Calculations on Cu2ZrGa (P63/mmc) with DFT (r2SCAN) yield a magnetic moment of 0.00 μB per formula unit.